Ag3RuS8 in P2/m, no. 10 by the RPA on formation and cohesion (on r2SCAN's orbitals) => RPA formation energy -0.12 eV atom⁻¹, E_coh (RPA) 3.18 eV atom⁻¹
Sc2AsSe in R-3m by the RPA on formation and cohesion (on r2SCAN's orbitals) (remark: from grey As) => RPA formation energy -1.67 eV atom⁻¹
Ca3N2 in R-3c by the RPA on formation and cohesion (on r2SCAN's orbitals) => RPA formation energy -0.82 eV atom⁻¹, E_coh (RPA) 3.66 eV atom⁻¹ [experimental value: Ca3N2 (Ia-3): formation enthalpy -103.2 kcal/mol]
BaSr3SbAsO in I4mm, no. 107 by the RPA on formation and cohesion (on r2SCAN's orbitals) (remark: from grey As) => RPA formation energy -1.84 eV atom⁻¹
Cu3NbO4 in I-42m, no. 121 by the RPA on formation and cohesion (on r2SCAN's orbitals) => RPA formation energy -1.32 eV atom⁻¹, E_coh (RPA) 4.64 eV atom⁻¹